Calculated properties

Formula  Space group  Functional  Remark  Result  measured
MgGe2ZnO4  P3m1  GGA-PBEsol  -  hole effective mass (harmonic mean over directions) 1.231 m0  -
calcium beryllium vanadium nitride (CaBeVN3)  P21  r2SCAN meta-GGA  -  theoretical density 3.49 g/cm3; ΔE vs. competing phases 20 meV per atom; cohesive energy per atom 5.41 eV atom⁻¹  -
sodium lithium tungsten oxide (NaLiWO4)  Cc  r2SCAN meta-GGA  -  theoretical density 4.26 g/cm3; ΔE vs. competing phases 26 meV per atom; cohesive energy per atom 5.50 eV atom⁻¹  -
nickel manganese sulfide (NiMn4S5)  I4/m  r²SCAN+rVV10  -  theoretical density 4.46 g/cm3; ΔE vs. competing phases 28 meV per atom; cohesive energy per atom 4.37 eV atom⁻¹  -
potassium zinc phosphide (K4ZnP2)  R-3m  PET-OMAD-S (machine-learned potential)  -  formation energy from the elements -0.38 eV atom⁻¹  -
chalcopyrite silver aluminum telluride  -  GGA-PBEsol  -  hole effective mass (harmonic mean over directions) 0.233 m0; shear modulus (VRH average) 17.59 GPa; polycrystalline Young's modulus (Hill) 47.25 GPa; elastic constant C11 66.20 GPa; elastic constant C12 42.25 GPa; elastic constant C13 42.94 GPa  -
sodium lutetium tungstate  C2/c  HSE06 hybrid DFT  -  theoretical minimum direct energy gap 5.02 eV  -
Pr-Mn-Bi compound Pr3MnBi5  P63/mcm  r2SCAN meta-GGA  4f moments left out  largest site-resolved magnetic moment 4.19 μB; magnetization 0.17 T; magnitude of the spin polarization at the Fermi level 31 %; energy change from FM to the most stable non-FM ordering 40 meV per magnetic atom  -
WO3  P4/nmm  MACE-MPA-0 (machine-learned potential)  -  elastic constant C44 61.26 GPa; Hill-averaged Poisson ratio 0.269; longitudinal sound velocity vl (polycrystalline) 6.713 km/s; speed of sound (shear waves, polycrystal) 3.772 km/s; Debye temperature (elastic) 512.8 K  WO3 (phase not stated): Debye temperature 380 K (1 to 55 K, calorimetric, heat capacity)
Ti5SiSb2  I4/mcm  r²SCAN+rVV10, from the Fermi surface  -  average plasma frequency 2.44 eV  -
Ba2KSbO  P4/mmm  r²SCAN+rVV10  -  heavier-carrier mean m* 0.34 m0  -
lithium platinum hydride (LiPtH)  P-6m2  r2SCAN meta-GGA  -  line resistivity at 8 nm linewidth and 300 K (square cross-section, r2SCAN) 8.6 μΩ cm  -